Simulation summary

* LaY2GaO6 (P21): DFT (r2SCAN) density 6.16 g/cm³, energy above competing phases 102 meV/atom, cohesive energy 6.53 eV/atom
* LiNi2ZnB2 (Amm2, orthorhombic): DFT (r2SCAN) density 5.76 g/cm³, energy above competing phases 140 meV/atom, cohesive energy 4.28 eV/atom, states at Fermi level 0.28 per eV per atom
* K2Co2O3 (C2, monoclinic): r2SCAN+U density 3.24 g/cm³
* AgAlSi2O6 (C2/c, monoclinic): DFT (PBE) density 4.40 g/cm³, energy above competing phases 87 meV/atom, cohesive energy 5.74 eV/atom
* SrSi2O5 (Pmn2_1, orthorhombic): DFT (r2SCAN) density 3.34 g/cm³, energy above competing phases 27 meV/atom, cohesive energy 6.32 eV/atom
* LaPdCu (P6_3/mmc, hexagonal): DFT (r2SCAN) density 7.92 g/cm³, cohesive energy 4.54 eV/atom, states at Fermi level 0.617 per eV per atom
* PTeI (P3m1, trigonal): optB86b-vdW density 5.36 g/cm³, energy above competing phases 81 meV/atom
* Cs4Pt3Cr3S8 (Cmm2, orthorhombic): DFT (PBE) density 5.03 g/cm³, energy above competing phases 24 meV/atom, cohesive energy 3.93 eV/atom
* LiPO2F2 (C2/m): DFT (r2SCAN) density 2.00 g/cm³, energy above competing phases -18 meV/atom, cohesive energy 4.77 eV/atom
* lithium yttrium borohydride (P-42m, tetragonal): r2SCAN+rVV10 density 1.24 g/cm³, energy above competing phases 15 meV/atom, cohesive energy 3.44 eV/atom
* Cs3KHBr5 (P6_3/m, hexagonal): r2SCAN+rVV10 density 4.04 g/cm³, cohesive energy 3.00 eV/atom
* α-Sn (Fd-3m), +1.5% biaxial strain in the (001) plane: DFT (r2SCAN) density 5.480 g/cm³, mean distance to the nearest neighbour 2.859 Å, shortest distance from Sn to its first shell of neighbours 2.859 Å, longest distance from Sn to its first shell of neighbours 2.859 Å, strain normal to the (001) plane -1.422 %; vs expt.: unstrained Sn (grey tin, Fd-3m): density = 5.75 g/cm³ (293 K)